Calculated properties

With DFT-HSE06, we obtain for delafossite PtCoO₂ a cell volume (hexagonal axes) of 121.9 Å³, a number of atoms in the cell of 12 and a volume per atom of 10.16 Å³.
With DFT-PBEsol, we obtain for orthorhombic ZrSn₂ (space group Fddd) a cell volume (Z = 8) of 538.4 Å³.
Calculations on monoclinic Zr₈ON₂ (space group C2/m) with DFT-r2SCAN yield a volume of the unit cell (Z = 2) of 385.9 Å³.
With r²SCAN+rVV10, we obtain for rhombohedral Mg₅SiSb₂ (space group R3̄m) a volume of the unit cell (hexagonal axes) of 577.7 Å³ and a number of formula units Z of 3.
With DFT-PBEsol, we obtain for tetragonal ordered Mg₀.₂Zn₀.₈S₀.₂Se₀.₈ (space group I4̄m2) a conventional cell volume (20 atoms) of 447.8 Å³.
With PET-OMAD-S (machine-learned potential), we obtain for monoclinic Ba₂CaAl₂As₄ (space group C2/m) a unit cell volume of 471.2 Å³, a number of atoms in the cell of 18 and a volume per atom of 26.18 Å³.
Calculations on BaCu3Si (space group R3m) with DFT-r2SCAN yield a volume of the unit cell (hexagonal axes) of 292.1 Å³ and a number of formula units Z of 3.
Calculations on cubic AuMgCuZn (space group F4̄3m) with DFT-r2SCAN yield a volume of the unit cell (16 atoms) of 240.0 Å³.
Calculations on Hg2MgSeTe2 (space group P3m1) with DFT (LDA) yield a conventional cell volume (6 atoms) of 184.2 Å³.
Calculations on tetragonal ordered BeTe₀.₅S₀.₅ (space group P4̄m2) with PET-OMAD-S+D3(BJ) (machine-learned potential) yield a conventional cell volume (4 atoms) of 69.46 Å³ and a volume per atom of 17.36 Å³.
Calculations on hexagonal Nb₄InSnC₂ (space group P6̄m2) with DFT-r2SCAN yield a volume of the unit cell (Z = 1) of 126.8 Å³ and a volume per atom of 15.85 Å³.
Calculations on monoclinic Se (space group C2) with DFT-PBEsol yield a unit cell volume (6 atoms) of 144.3 Å³ and a volume per atom of 24.04 Å³.